* Y$_5$Sc$_4$Rh$_4$ (#87): GGA-PBEsol cell volume 571.5 Å³, number of formula units Z 2, volume per atom 21.98 Å³
* RbTl$_2$BSe$_3$ (#198): r²SCAN+rVV10 unit cell volume (Z = 4) 848.1 Å³